Simulation summary

compound & space group & system & functional & remark & result \\
\hline
Ca$_2$CrO$_3$Br & P4/nmm & - & PBEsol+SOC & not the ground state & magnetization M 0.4 μB/atom \\
BaScSb & I4/mmm & - & r²SCAN+rVV10 & - & interband ε$_2$ averaged over 800–2500 nm 12 \\
Cd$_2$Zn$_2$Hg$_2$S$_3$Se$_3$ & P1 & - & DFT (PBEsol) & - & cell volume per atom 25 A^3/atom \\
Hf$_3$FeN & Cmcm & - & DFT (r2SCAN) & - & orbital-resolved DOS at E$_F$ for Hf 5d (eV⁻¹ per Hf atom) 0.57; orbital-resolved DOS at E$_F$ for Fe 3d (eV⁻¹ per Fe atom) 0.65; orbital-resolved DOS at E$_F$ for N 2p (eV⁻¹ per N atom) 0.053 \\
ZnSnAs$_2$ & R3m & p-type conduction & r²SCAN + spin-orbit coupling & The undoped crystal's own electrons and holes change the coefficient by 10 μV/K or more up to 10¹⁹ per cm³ at 300 K, up to 10²⁰ at 600 K and up to 10²⁰ at 900 K, and the second set's often at heavier doping and lower temperature too. Those values, of which some even have their sign reversed, hang on the gap, and on giving electrons and holes the same relaxation time. r2SCAN usually makes a gap too narrow. HSE06 gives these bands a gap of 0.04 eV & 900 K Seebeck coefficient when doped to 1e+18 carriers per cubic centimeter -90 μV K⁻¹; 900 K Seebeck coefficient when doped to 1e+19 carriers per cubic centimeter -78 μV K⁻¹; 900 K Seebeck coefficient when doped to 1e+20 carriers per cubic centimeter 53 μV K⁻¹; 900 K Seebeck coefficient when doped to 1e+21 carriers per cubic centimeter 82 μV K⁻¹ \\
V$_3$CAs & Cmcm & - & DFT (r2SCAN) & - & elastic shear modulus 87 GPa; Young's modulus of elasticity 229 GPa \\
Fe$_6$PtPdNi$_2$ & P4mm & - & DFT (PBEsol) & - & DOS within ~0.2 eV of E$_F$ 0.802 states/eV per atom; spin polarization near E$_F$ -44.32 %; max. atomic spin moment m$_s$ 2.850 Bohr magnetons \\
MgGaAlO$_4$ & P4$_1$22 & - & DFT (r2SCAN) & - & main component V$_{zz}$ of the EFG tensor at Mg -0.30 ×10²¹ V/m²; asymmetry parameter of the electric field gradient at Mg 0.41; absolute value of the nuclear quadrupole coupling constant of magnesium 1.42 MHz; highest nuclear quadrupole resonance frequency of magnesium 0.414 MHz; main component V$_{zz}$ of the EFG tensor at Ga -2.08 ×10²¹ V/m²; asymmetry parameter of the electric field gradient at Ga 0.94 \\
LiBeSb & P63mc & - & DFT (r2SCAN) & - & average Bader volume per Li atom 3.6 Å3; average Bader volume per Be atom 4.2 Å3; average Bader volume per Sb atom 42.9 Å3 \\
LaRh$_3$Si$_2$ & Imma & single gallium impurity atom & DFT (r2SCAN) & it replaces Si & enthalpy of solution at saturation -0.12 eV; ΔV 3.0 Å³ per solute atom \\
FrNp$_2$O$_6$ & P$\bar{1}$ & - & r²SCAN+U & - & E_above_hull 0.0 meV atom⁻¹; mass density 7.45 g/cm^3 \\
orthorhombic K$_2$SO$_4$ & - & - & hybrid DFT (HSE06) & - & C$_{33}$ 49.2 GPa; C$_{44}$ 7.6 GPa; C$_{66}$ 17.6 GPa \\
La$_3$Mg$_2$Ni$_4$ & C2/m & - & DFT (r2SCAN) & - & formation energy -0.2 eV per atom \\
amorphous Ge31As12Te47Se10 & - & - & r²SCAN+rVV10 & a learned potential made the glass; this method failed its lab check; its conductivities tend to be low & Allen–Feldman thermal conductivity κ$_{AF}$ at T = 600 K 0.139 W/m·K \\
La$_6$IrSb$_2$ & P$\bar{6}$2m & - & r²SCAN+rVV10 & - & DOS(E$_F$) 0.85 per eV per atom \\
Zn2PBr & I-42d & - & DFT (r2SCAN) & without LO-TO splitting & ω$_{max}$(Γ) 413 cm^-1 \\
Y$_8$CSe$_3$S$_4$ & R$\bar{3}$m & neutral yttrium interstitial (Y$_\text{i}$), supercell of 32 atoms & DFT (r2SCAN) & - & DOS within ~0.4 eV of E$_F$ 0.391 states/eV per atom \\
Ca$_3$La$_3$As$_2$PS$_3$ & Cm & in the Ca$_3$Y$_3$As$_2$PS$_3$ lattice & ωB97X & - & calculated minimum vertical band gap 5.662 eV \\
C22H12O4 & P-1 & - & PBEsol+D3(BJ) & doubtful: it includes the strain energy of another functional's geometry & formation energy -0.1 eV per atom \\
MoTe$_3$SeBr & P$\bar{1}$ & - & r²SCAN+rVV10 & - & main component V$_{zz}$ of the EFG tensor at Br 25.5 ×10²¹ V/m²; asymmetry parameter of the electric field gradient at Br 0.42; absolute value of the nuclear quadrupole coupling constant of bromine 190 MHz; highest nuclear quadrupole resonance frequency of bromine 97.9 MHz \\
MnRhCoAl & P4$_2$/mmc & - & DFT (PBEsol) & - & calculated energy band gap 0.0 eV \\
Sb2SnTe4Se & P1 & - & rev-vdW-DF2 & - & formation energy 0.0 eV per atom \\
LaCo$_2$Zn$_5$ & Immm & - & DFT (r2SCAN) & - & cell volume per atom 17 A^3/atom \\
LaLuSe3 & Pnma & - & DD-RSH-CAM & - & calculated energy band gap 3.1 eV \\